| Crystal | Space group | System | Functional | Result |
|---|---|---|---|---|
| MnCo3 | P-6m2 | - | PBEsol+DMFT | largest long-lived d-shell local moment in the paramagnetic state 0.545 Bohr magnetons; largest unscreened (instantaneous) d-shell local moment 2.110 Bohr magnetons; quasiparticle mass enhancement 1.727 |
| NbCu2 | Immm | - | SOGGA | average DOS within approximately ±0.2 eV of the Fermi level 0.444 states/eV per atom; average Fermi velocity 4.372 10⁵ m/s |
| BaAl4Se7 | Pc | - | r2SCAN+rVV10 and r2SCAN | elastic modulus c11 74.7 GPa; elastic modulus c12 23.7 GPa; elastic modulus c13 18.8 GPa; elastic modulus c22 67.1 GPa; elastic modulus c23 18.2 GPa; elastic modulus c33 57.3 GPa |
| Li2IrGa | F-43m | p-type conduction | HSE06 + spin-orbit coupling | S at carrier concentration 1e+18 cm⁻³ and T = 300 K -3 uV/K; S at carrier concentration 1e+19 cm⁻³ and T = 300 K -3 uV/K; S at carrier concentration 1e+20 cm⁻³ and T = 300 K -3 uV/K; S at carrier concentration 1e+21 cm⁻³ and T = 300 K -4 uV/K |
| Ac2Pt3GaSi4 | P-4m2 | - | DFT-r2SCAN | minimum Pt–Si interatomic distance 2.48 Å; minimum Ga–Si interatomic distance 2.58 Å; minimum Ac–Si interatomic distance 3.32 Å |
| CuBr (110)/cubic ZnS (110) interface | - | - | r2SCAN+rVV10 | ideal work of adhesion 0.85 J m⁻²; min. cross-interface atomic distance 2.17 Å; dipole-induced energy shift at the interface -0.15 eV |
| CsPbInF6 | Imma | - | DFT-r2SCAN | conduction-band effective mass 1.00 m_0 |
| CeGaO3 | Pnma | - | r2SCAN+U | EFG tensor eigenvalue Vzz for Ga -0.37 ×10²¹ V/m²; EFG asymmetry parameter η at the Ga site 0.57; magnitude of the Ga quadrupole coupling constant 1.51 MHz; highest Ga NQR frequency 0.797 MHz |